DFT results

According to PET-OMat-S (machine-learned potential), monoclinic ordered InP0.375Sb0.625 in #8 (Cm order with 46% unlike pairs) has a cell volume per atom of 33 Å³ per atom.
At the HSE06 level, LiMgH3 in R3c shows a calculated direct band gap of 5.45 eV.
At the r2SCAN level, delafossite PdRhO2 shows an incompressibility of 198 GPa.
At the r2SCAN level, tetragonal NpMgPd6 in #123 shows a worst-axis resistivity scaling figure of merit ρ0 × λ of 24.0 ×10⁻¹⁶ Ω m².